| crystal | space group | method | result |
|---|---|---|---|
| orthorhombic Al4N3As | #25 | PBEsol | unit cell volume (8 atoms) 100.6 Å³; volume per atom 12.57 Å³ |
| monoclinic silver bismuthate | #12 | optB88-vdW | unit cell volume (Z = 4) 312.8 Å³ |
| tetragonal ordered Mg0.75Cd0.25S | #121 | HSEsol | cell volume V 366.2 Å³; number of atoms in the cell 16 |
| trigonal Co3BeAl2 | #164 | r2SCAN | unit cell volume (Z = 1) 62.58 Å³ |
| rhombohedral In3Al2N4Sb | #160 | r2SCAN | conventional cell volume (hexagonal axes) 495.1 Å³; number of formula units Z 3 |
| monoclinic Ag2MoI4O14 | #15 | revPBE+D3 | cell volume V 1252 Å³; number of atoms in the cell 84 |
| Ru5Rh3 | Amm2 | r²SCAN+SOC | cell volume V 217.1 Å³; number of formula units Z 2 |
| Ca2ZnO3 | Cmc21 | SevenNet-l3i5+D3(BJ) (machine-learned potential) | unit cell volume 354.4 Å³; number of atoms in the cell 24; volume per atom 14.76 Å³ |
| LuOCl | P4/nmm | PBEsol | cell volume (Z = 2) 93.85 Å³; volume per atom 15.64 Å³ |
| tetragonal KLiNiSe2 | #119 | r²SCAN+rVV10 | volume of the conventional unit cell (10 atoms) 216.1 Å³ |
| cubic SrLaCuGa | #216 | PET-MAD-S 1.6 (machine-learned potential) | volume of the conventional unit cell (16 atoms) 419.8 Å³ |
| rhombohedral Ta5C2N3 | #166 | PET-OMat-S (machine-learned potential) | unit-cell volume (hexagonal axes) 331.5 Å³; number of atoms in the cell 30; volume per atom 11.05 Å³ |
| cubic magnesium monosulfide | #216 | MS2 | volume of the unit cell 180.0 Å³; number of formula units Z 4 |
| α-elemental iron | - | r2SCAN | cell volume V (2 atoms) 23.48 Å³ |
| orthorhombic LaY4 | #65 | r²SCAN+D3(BJ)-ATM | unit cell volume (Z = 2) 335.1 Å³ |
| cubic ScNi4Cu | #216 | r2SCAN | unit cell volume (Z = 4) 294.5 Å³ |
| L12 titanium trialuminide | #221 | r²SCAN+SOC | unit cell volume (Z = 1) 61.82 Å³ |
| rhombohedral Mg4HgS5 | #166 | MS-PBEl | conventional cell volume (hexagonal axes) 559.9 Å³; number of formula units Z 3 |
| hexagonal YNbSe2Te2 | #187 | PBE+D3(BJ) | volume of the conventional unit cell (Z = 1) 156.9 Å³ |
| monoclinic TaOI2 | #12 | HSE06+D3 | unit cell volume 439.5 Å³; number of atoms in the cell 16 |
| orthorhombic ordered Cs0.75Li0.25Sn | #63 | r2SCAN | volume of the unit cell (32 atoms) 1402 Å³ |
| orthorhombic CaInF5 | #71 | r2SCAN | volume of the unit cell (Z = 2) 233.5 Å³ |
| rock-salt CaS | Fm-3m | PBEsol | unit-cell volume 178.6 Å³; number of atoms in the cell 8; volume per atom 22.33 Å³ |
| tetragonal KTlCl2 | #139 | r²SCAN+rVV10 | volume of the conventional unit cell 428.0 Å³; number of formula units Z 4; volume per atom 26.75 Å³ |
| tetragonal LiMg2AuAs2 | #122 | HSE06 | unit cell volume 474.7 Å³; number of formula units Z 4 |
| cubic V6CuAu | #200 | PBEsol | unit cell volume (Z = 1) 106.1 Å³ |
| tetragonal Y2AuIn | #123 | r2SCAN | unit cell volume (Z = 1) 99.49 Å³ |
| orthorhombic FeSc4I4 | #72 | r²SCAN+rVV10 | cell volume (Z = 4) 1140 Å³; volume per atom 31.67 Å³ |
| tetragonal W2GeSi3 | #99 | PBEsol | cell volume V 82.45 Å³; number of formula units Z 1 |
| orthorhombic ordered In0.5Ga0.5Sb | #31 | LDA | volume of the conventional unit cell (8 atoms) 243.4 Å³ |
| V2InO6 | C2/m | SevenNet-l3i5 (machine-learned potential) | cell volume 214.2 Å³; number of atoms in the cell 18 |
| CuPN2 | I-42d | r²SCAN+rVV10 | unit cell volume 152.0 Å³; number of formula units Z 4 |